DFT results

When trifluorosulfonium tetrafluoroborate (R3, rhombohedral) is calculated with BSE on r²SCAN, the S K-edge linear dichroism is 2.15 Mb and the energy of the first S K-edge peak below the conduction band minimum (BSE) is 8.1 eV.